Calculated properties

r²SCAN run on Sc2RhCu (Pmma, No. 51) finished: reflectivity (450 nm) = 31 %, reflectivity (550 nm) = 44 %, reflectivity (633 nm) = 57 %, reflectivity (650 nm) = 60 %
r²SCAN run on Ta2ReBe2 (P4/mbm, No. 127) finished: partial DOS of Ta 5d states at E_F per eV and Ta atom = 0.34, partial DOS of Re 5d states at E_F per eV and Re atom = 0.45
r²SCAN run on ZrVSn (P4/nmm) finished: ΔE_f = -0.39 eV atom⁻¹
r²SCAN with HSE06 band edges run on Y2ZnS4 (Pnma, No. 62), Y_i, in the growth that favours it most (remark: further charges may be stable) finished: formation energy at the VBM for charge state +3 = -4.53 eV, formation energy at the VBM for charge state +2 = -2.43 eV, formation energy at the VBM for charge state +1 = 0.15 eV
r²SCAN+rVV10 run on Hg2MnTe3 (P3m1, No. 156) finished: occupation n_5d per Hg atom = 10, occupied Hg 5d band centre relative to the VBM = -6.98 eV, occupation n_3d per Mn atom = 5.4, occupied Mn 3d band centre relative to the VBM = -3.32 eV, occupation n_5s per Te atom = 1.9, occupied Te 5s band centre relative to the VBM = -11.27 eV
r²SCAN run on DyMgAg (P-62m) (remark: metallic, and in good metals electrons carry most of the heat) finished: K/G = 3.32, v_l = 3.55 km s⁻¹, transverse elastic wave velocity v_t = 1.64 km s⁻¹, mean sound speed = 1.85 km s⁻¹, θ_D = 193 K, minimal lattice thermal conductivity (k_min) = 0.47 W m⁻¹ K⁻¹
r²SCAN run on Ba3Sr2Ca2In4 (P-3m1, No. 164) finished: occupation n_5p per Ba atom = 6.0, E_F-referenced center of mass of the occupied Ba 5p partial DOS = -14.23 eV, occupation n_5s per In atom = 1.7, E_F-referenced center of mass of the occupied In 5s partial DOS = -5.07 eV, occupation n_5p per In atom = 3.3, E_F-referenced center of mass of the occupied In 5p partial DOS = -0.94 eV
r²SCAN run on CdRh2Se4 (Fd-3m) finished: bulk modulus B = 91 GPa